r2SCAN meta-GGA gives AgLa2OP2 (space group No. 12) an energy above hull of 6 meV/atom, a cohesive energy of 5.27 eV/atom and a density of 6.05 g/cm³.
r2SCAN meta-GGA predicts that KNa3FeH6 (space group R-3m) has an energy above hull of 38 meV/atom, a cohesive energy of 2.27 eV/atom and a density of 1.81 g/cm³.